Computed values

HSE06 predicts that K₆Li₄O₅ in P222₁ has a cell volume of 497.4 Å³, a number of formula units Z of 2 and a volume per atom of 16.58 Å³.
PBEsol gives Hf₂CrN in P6₃/mmc (remark: not the ground state) a cell volume (Z = 2) of 116.9 Å³ and a volume per atom of 14.62 Å³.
r²SCAN+rVV10 predicts that MgWO4 in C2/m has a cell volume of 524.6 Å³ and a number of atoms in the cell of 48.
r2SCAN predicts that Ho2CoC in P21/m has a cell volume of 291.2 Å³, a number of formula units Z of 4 and a volume per atom of 18.20 Å³.
r2SCAN gives ThSc₂ in R3̄m a cell volume (hexagonal axes, 9 atoms) of 244.3 Å³ and a volume per atom of 27.14 Å³.
r2SCAN gives Cu2BeGeS4 in I-4 a cell volume (Z = 2) of 274.1 Å³ and a volume per atom of 17.13 Å³.
r2SCAN predicts that Cu₂ZnGeTe₂S₂ in P1 has a cell volume (8 atoms) of 180.2 Å³.
MACE-MPA-0 (machine-learned potential) gives Ba₃Pb₂Nb₄O₁₅ in P3m1 a cell volume of 355.2 Å³, a number of atoms in the cell of 24 and a volume per atom of 14.80 Å³.